Calculated properties

triclinic C$_{4}$H$_{8}$N$_{10}$O$_{2}$ (space group P$\bar{1}$) by r2SCAN+rVV10 => n(C 2p) per atom summed over filled states 2.2, C 2p-band center vs. VBM (occupied states) -6.22 eV, n(H 1s) per atom summed over filled states 0.5, H 1s-band center vs. VBM (occupied states) -7.45 eV, n(O 2p) per atom summed over filled states 4.7, O 2p-band center vs. VBM (occupied states) -3.48 eV
triclinic AuTm$_{3}$O$_{6}$ (space group P$\bar{1}$) by r2SCAN meta-GGA => n(Tm 5d) per atom summed over filled states 1.2, Tm 5d-band center vs. VBM (occupied states) -2.72 eV, n(Au 5d) per atom summed over filled states 8.8, Au 5d-band center vs. VBM (occupied states) -3.86 eV, n(O 2p) per atom summed over filled states 4.9, O 2p-band center vs. VBM (occupied states) -2.17 eV
hexagonal Ga$_{2}$P$_{3}$O$_{9}$F$_{3}$ (space group P6$_{3}$/m) by r2SCAN meta-GGA => n(O 2p) per atom summed over filled states 5.0, O 2p-band center vs. VBM (occupied states) -2.39 eV, n(F 2p) per atom summed over filled states 5.5, F 2p-band center vs. VBM (occupied states) -4.20 eV
hexagonal VS$_{2}$ (space group P6$_{3}$mc) by r2SCAN+rVV10 => n(V 3d) per atom summed over filled states 3.8, V 3d-band center vs. VBM (occupied states) -2.77 eV, n(S 3p) per atom summed over filled states 4.4, S 3p-band center vs. VBM (occupied states) -3.39 eV
triclinic C$_{7}$H$_{16}$N$_{2}$O$_{4}$S (space group P$\bar{1}$) by r2SCAN+rVV10 => n(C 2p) per atom summed over filled states 2.8, C 2p-band center vs. VBM (occupied states) -5.97 eV, n(H 1s) per atom summed over filled states 0.6, H 1s-band center vs. VBM (occupied states) -5.98 eV, n(O 2p) per atom summed over filled states 4.8, O 2p-band center vs. VBM (occupied states) -3.84 eV
monoclinic Au$_{3}$GeSb (space group C2/m) by r2SCAN meta-GGA => n(Sb 5s) per atom summed over filled states 1.8, centroid of the occupied Sb 5s PDOS (E$_{F}$ = 0) -9.45 eV, n(Sb 5p) per atom summed over filled states 3.4, centroid of the occupied Sb 5p PDOS (E$_{F}$ = 0) -3.58 eV
Hf3IrGa3 (space group Cmcm) by r2SCAN meta-GGA => n(Ga 4p) per atom summed over filled states 2.4, centroid of the occupied Ga 4p PDOS (E$_{F}$ = 0) -3.29 eV
trigonal WTa$_{2}$Se$_{2}$S$_{4}$ (space group P3m1) by r2SCAN+rVV10 => n(Ta 5d) per atom summed over filled states 3.8, n(W 5d) per atom summed over filled states 5.0, centroid of the occupied W 5d PDOS (E$_{F}$ = 0) -2.82 eV, n(Se 4p) per atom summed over filled states 4.2, centroid of the occupied Se 4p PDOS (E$_{F}$ = 0) -3.34 eV, n(S 3p) per atom summed over filled states 4.4
triclinic C$_{18}$H$_{19}$NO$_{2}$ (space group P$\bar{1}$) by r2SCAN+rVV10 => n(C 2p) per atom summed over filled states 2.8, C 2p-band center vs. VBM (occupied states) -4.24 eV, n(H 1s) per atom summed over filled states 0.7, H 1s-band center vs. VBM (occupied states) -4.87 eV, n(O 2p) per atom summed over filled states 4.6, O 2p-band center vs. VBM (occupied states) -2.89 eV
orthorhombic Ga$_{2}$Ag$_{4}$Cu (space group Cmmm) by r2SCAN meta-GGA => n(Ga 4p) per atom summed over filled states 2.6, centroid of the occupied Ga 4p PDOS (E$_{F}$ = 0) -3.45 eV
cubic Ag$_{2}$Sc$_{6}$CO (space group Fm$\bar{3}$m) by r2SCAN meta-GGA => n(O 2p) per atom summed over filled states 5.0, centroid of the occupied O 2p PDOS (E$_{F}$ = 0) -6.65 eV
monoclinic CuP$_{3}$O$_{8}$ (space group C2/m) by r2SCAN meta-GGA => n(Cu 3d) per atom summed over filled states 9.7, Cu 3d-band center vs. VBM (occupied states) -0.33 eV, n(P 3p) per atom summed over filled states 0.9, P 3p-band center vs. VBM (occupied states) -8.83 eV, n(O 2p) per atom summed over filled states 4.7, O 2p-band center vs. VBM (occupied states) -5.76 eV
Ca2Pd2Au (space group C2/c) by r2SCAN meta-GGA => n(Pd 4d) per atom summed over filled states 9.6, centroid of the occupied Pd 4d PDOS (E$_{F}$ = 0) -2.71 eV, n(Au 5d) per atom summed over filled states 9.8, centroid of the occupied Au 5d PDOS (E$_{F}$ = 0) -4.66 eV
Dy4FeGa12 (space group Im-3m) by r2SCAN meta-GGA => n(Ga 4p) per atom summed over filled states 2.0, centroid of the occupied Ga 4p PDOS (E$_{F}$ = 0) -3.42 eV
tetragonal SnZnAg$_{5}$ (space group P4/mmm) by r2SCAN meta-GGA => n(Ag 4d) per atom summed over filled states 9.9, centroid of the occupied Ag 4d PDOS (E$_{F}$ = 0) -4.94 eV, n(Zn 3d) per atom summed over filled states 10, centroid of the occupied Zn 3d PDOS (E$_{F}$ = 0) -7.66 eV, n(Sn 5s) per atom summed over filled states 1.7, centroid of the occupied Sn 5s PDOS (E$_{F}$ = 0) -7.40 eV
orthorhombic Ni$_{2}$B (space group Fddd) by r2SCAN meta-GGA => n(Ni 3d) per atom summed over filled states 8.8, centroid of the occupied Ni 3d PDOS (E$_{F}$ = 0) -2.33 eV, n(B 2p) per atom summed over filled states 2.7, centroid of the occupied B 2p PDOS (E$_{F}$ = 0) -5.50 eV
monoclinic HfPbTl$_{2}$Cl$_{8}$ (space group P2/m) by r2SCAN+rVV10 => n(Tl 6s) per atom summed over filled states 1.9, Tl 6s-band center vs. VBM (occupied states) -3.15 eV, n(Tl 6p) per atom summed over filled states 0.7, n(Pb 6s) per atom summed over filled states 2.0, Pb 6s-band center vs. VBM (occupied states) -6.46 eV, n(Pb 6p) per atom summed over filled states 1.2
tetragonal ZnNi$_{4}$Y$_{2}$Ge$_{3}$ (space group P$\bar{4}$m2) by r2SCAN meta-GGA => n(Ge 4s) per atom summed over filled states 1.4, centroid of the occupied Ge 4s PDOS (E$_{F}$ = 0) -9.23 eV, n(Ge 4p) per atom summed over filled states 3.3, centroid of the occupied Ge 4p PDOS (E$_{F}$ = 0) -3.38 eV
hexagonal Zr$_{2}$GeN (space group P6$_{3}$/mmc) by r2SCAN meta-GGA => n(Zr 4d) per atom summed over filled states 2.8, centroid of the occupied Zr 4d PDOS (E$_{F}$ = 0) -3.15 eV, n(Ge 4s) per atom summed over filled states 1.4, centroid of the occupied Ge 4s PDOS (E$_{F}$ = 0) -8.85 eV, n(Ge 4p) per atom summed over filled states 2.8, centroid of the occupied Ge 4p PDOS (E$_{F}$ = 0) -3.01 eV
monoclinic Co$_{2}$Cs$_{3}$F$_{9}$ (space group C2/c) by r2SCAN+U => n(Cs 5p) per atom summed over filled states 6.0, Cs 5p-band center vs. VBM (occupied states) -4.96 eV, n(Co 3d) per atom summed over filled states 6.6, Co 3d-band center vs. VBM (occupied states) -4.38 eV, n(F 2p) per atom summed over filled states 5.7, F 2p-band center vs. VBM (occupied states) -2.12 eV
tetragonal Ag$_{4}$CuSc$_{5}$ (space group P4/mmm) by r2SCAN meta-GGA => n(Sc 3d) per atom summed over filled states 1.9, centroid of the occupied Sc 3d PDOS (E$_{F}$ = 0) -1.76 eV, n(Cu 3d) per atom summed over filled states 9.7, centroid of the occupied Cu 3d PDOS (E$_{F}$ = 0) -3.25 eV, n(Ag 4d) per atom summed over filled states 9.7, centroid of the occupied Ag 4d PDOS (E$_{F}$ = 0) -5.39 eV
HgIn2ThBr6 (space group P1) by r2SCAN+rVV10 => n(Hg 5d) per atom summed over filled states 9.9, centroid of the occupied Hg 5d PDOS (E$_{F}$ = 0) -7.03 eV, n(In 5s) per atom summed over filled states 1.5, centroid of the occupied In 5s PDOS (E$_{F}$ = 0) -4.86 eV, n(In 5p) per atom summed over filled states 1.4, n(Th 6d) per atom summed over filled states 2.1
monoclinic Zn$_{2}$Mg$_{5}$ (space group C2/c) by r2SCAN meta-GGA => n(Zn 3d) per atom summed over filled states 10, centroid of the occupied Zn 3d PDOS (E$_{F}$ = 0) -7.66 eV
monoclinic WCsOBr$_{4}$ (space group C2) by r2SCAN+U+rVV10 => n(Br 4p) per atom summed over filled states 5.4, Br 4p-band center vs. VBM (occupied states) -1.92 eV